{"formula": "Ba2ScWO6", "sg": "R-3m", "xc": "HSE", "sizes of the largest moments within atomic spheres (W) [μB]": 0.41}
{"formula": "MgCo3O6", "sg": "C2", "xc": "HSE", "calculated least direct gap [eV]": 2.66}
{"formula": "CsK2OsO4", "sg": "I-4m2", "xc": "r2SCAN shifted to the HSE06 gap", "refractive index at long wavelengths": 1.91, "electronic permittivity": 3.66, "refractive index at 589 nm": 1.99, "birefringence at long wavelengths": 0.312, "birefringence at 589 nm": 0.373, "onset of direct absorption at 1 per μm [eV]": 2.72}
{"formula": "Mn2WGa", "sg": "Fm-3m", "xc": "r²SCAN", "interband ε2 (0.5 eV)": 19, "interband ε2 (0.75 eV)": 22, "interband ε2 (1 eV)": 23, "interband ε2 (1.25 eV)": 23, "interband ε2 (1.5 eV)": 20, "interband ε2 (2 eV)": 18}
{"formula": "NaSn5", "sg": "P-421m", "xc": "Eliashberg theory (on r2SCAN's linear response, with PBEsol's spin-orbit correction)", "product of λ and the phonons' mean square energy [meV²]": 47.4, "logarithmic mean energy of the phonons that couple in r2SCAN, with any correction for spin-orbit coupling [meV]": 8.2}
{"formula": "Ca5Ga2N4", "sg": "Cmce", "xc": "r²SCAN", "vibrational free energy (50 K) [meV/atom]": 50, "vibrational free energy (100 K) [meV/atom]": 48, "vibrational free energy (200 K) [meV/atom]": 37, "vibrational free energy (298 K) [meV/atom]": 16, "vibrational free energy (600 K) [meV/atom]": -86, "vibrational free energy (1000 K) [meV/atom]": -279}
{"formula": "LuTiO3 perovskite", "xc": "r2SCAN+U and HSE06", "strongest infrared line [cm-1]": 442, "strongest infrared line's intensity [km/mol]": 720, "total infrared intensity [km/mol]": 4760, "highest polar longitudinal frequency [cm-1]": 710}
{"formula": "MnAu5", "sg": "Cmmm", "xc": "GGA-PBEsol", "volume [Å³ per atom]": 16.6}
{"formula": "silicon tantalum aluminum tellurium oxide glass (Si0.24Ta0.19Al0.06Te0.51O2.065)", "xc": "r²SCAN", "remark": "a learned potential made the glass", "static dielectric constant": 13.227}
{"formula": "SrMgZnIn2", "sg": "I4mm", "xc": "r²SCAN", "absorption of a small sphere in water (400 to 700 nm) [μm²/μm³]": 14, "absorption of a small sphere in water (700 to 1350 nm) [μm²/μm³]": 6.0}
{"formula": "Pb6Se5", "sg": "C2/m", "xc": "HSE06 + SOC", "undoped carriers of each sign (300 K) [per cm³]": 1.8e+20, "undoped carriers of each sign (600 K) [per cm³]": 2.5e+20, "undoped carriers of each sign (900 K) [per cm³]": 3.4e+20}
{"formula": "Ta3Pt2N", "sg": "P4132", "xc": "r²SCAN", "absorption of a small sphere in water (400 to 700 nm) [μm²/μm³]": 13, "absorption of a small sphere in water (700 to 1350 nm) [μm²/μm³]": 4.9}
{"formula": "MgMnHfSe4", "sg": "Imma", "xc": "r²SCAN", "mean phonon frequency (Mg) [cm-1]": 236, "mean phonon frequency (Mn) [cm-1]": 126, "mean phonon frequency (Hf) [cm-1]": 97, "mean phonon frequency (Se) [cm-1]": 140}
{"formula": "Hf2MoPt", "sg": "Fm-3m", "xc": "r2SCAN+D3(BJ)", "volume [Å³ per atom]": 17.6}
{"formula": "Zr5Ni4P4", "sg": "I4/m", "xc": "r²SCAN", "states at the Fermi level per eV per atom of its element (Zr 4d)": 0.78, "states at the Fermi level per eV per atom of its element (Ni 3d)": 0.79, "states at the Fermi level per eV per atom of its element (P 3p)": 0.19}
{"formula": "Ti2TlC", "sg": "P63/mmc", "xc": "r2SCAN + SOC", "remark": "The undoped crystal's own electrons and holes change the coefficient by 10 μV/K or more up to 10²¹ per cm³ at 300 K, up to 10²¹ at 600 K and up to 10²¹ at 900 K, and the second set's often at heavier doping and lower temperature too. Those values hang on the overlap, and on giving electrons and holes the same relaxation time. r2SCAN can close a real gap. HSE06 gives these bands no gap", "undoped Seebeck coefficient with scattering by density of states (300 K) [μV/K]": 1, "undoped Seebeck coefficient with scattering by density of states (600 K) [μV/K]": 2, "undoped Seebeck coefficient with scattering by density of states (900 K) [μV/K]": 7}
{"formula": "C4H10O2SSn", "sg": "Pnma", "xc": "r2SCAN+rVV10", "distance to the next valence band [eV]": 0.00}
{"formula": "NASICON-type BaTi4(PO4)6", "xc": "r²SCAN", "elastic constant (C15) [GPa]": -1.9}
{"formula": "YIn3/InAlP2(001) contact", "xc": "r²SCAN", "interface energy [J/m²]": 0.09}
{"formula": "HfSiAlON glass (24.9 at.% Hf, 9 at.% Si, 2.2 at.% Al, 49.9 at.% O and 14.1 at.% N)", "xc": "r2SCAN+rVV10", "remark": "a learned potential made the glass", "density [g/cm³]": 7.757, "Young's modulus [GPa]": 144, "mean coordination of the cations": 5.53, "mean bond length [Å]": 2.030, "formation energy [eV/atom]": -3.02}
{"formula": "Sc2ZrGa4", "sg": "I4/mmm", "xc": "r²SCAN", "quadrupole coupling size (Zr) [MHz]": 56.2, "highest NQR line (Zr) [MHz]": 16.9, "field gradient Vzz (Ga) [×10²¹ V/m²]": 6.95, "field gradient's asymmetry (Ga)": 0.71, "quadrupole coupling size (Ga) [MHz]": 28.7, "highest NQR line (Ga) [MHz]": 15.5}
{"formula": "Rb2TlPbF6", "sg": "C2", "xc": "HSE", "calculated least direct gap [eV]": 1.17}
{"formula": "Te-Sb-Ge glass (37 at.% Sb and 23 at.% Ge, balance Te)", "xc": "r2SCAN+rVV10", "remark": "a learned potential made the glass; this method failed its lab check; its conductivities tend to be low", "Allen-Feldman thermal conductivity at 300 K [W/(m K)]": 0.161, "thermal diffusivity at 300 K [mm²/s]": 0.129}
{"formula": "MnRh2Ga", "sg": "Fm-3m", "xc": "GGA-PBEsol", "volume [Å³ per atom]": 13.3}